Simulation summary

When HfMoNi<sub>6</sub> in P-6m2 is calculated with r2SCAN, the cell volume is 96.40 Å³ and the number of atoms in the cell is 8. We ran PBEsol on Rb<sub>4</sub>PdPtSe<sub>4</sub> in C2/m and found that its cell volume (Z = 2) is 572.3 Å³. When LaRh<sub>2</sub>Si<sub>2</sub>C in I4/mmm is calculated with PBEsol, the cell volume (Z = 2) is 191.9 Å³. We ran r2SCAN on La<sub>3</sub>Si<sub>2</sub>O<sub>8</sub>Cl in C2/c and found that its cell volume (56 atoms) is 832.2 Å³. We ran rMS-RPBEl on CsKNa<sub>2</sub>C<sub>4</sub> in Pmm2 and found that its cell volume is 191.7 Å³ and its number of atoms in the cell is 8. We ran PET-MAD-S 1.6 (machine-learned potential) on Ti in P6/mmm and found that its cell volume is 51.37 Å³, its number of atoms in the cell is 3 and its volume per atom is 17.12 Å³. When Sr<sub>2</sub>AgMg in Amm2 is calculated with BEEF-vdW, the cell volume (8 atoms) is 291.6 Å³. We ran PBEsol on Ti6VSiC4 in P-6m2 and found that its cell volume is 142.6 Å³ and its number of formula units Z is 1.